{"formula": "TaNiPd intermetallic", "sg": "Cmcm, #63", "xc": "r2SCAN", "real part of the dielectric constant at a wavelength of 633 nm": 9.0, "optical dielectric constant (imaginary part, 633 nm)": 23}
{"formula": "Ni3Cu2 intermetallic", "sg": "R-3m, #166", "xc": "r2SCAN", "real part of the dielectric constant at a wavelength of 633 nm": -12, "optical dielectric constant (imaginary part, 633 nm)": 19}
{"formula": "Y3Mg3Pt2Ag intermetallic", "sg": "P-62m, #189", "xc": "r2SCAN", "real part of the dielectric constant at a wavelength of 633 nm": -5.5, "optical dielectric constant (imaginary part, 633 nm)": 21}
{"formula": "Ca3Pb", "sg": "Pm-3m", "xc": "r2SCAN", "real part of the dielectric constant at a wavelength of 633 nm": 9.8, "optical dielectric constant (imaginary part, 633 nm)": 27}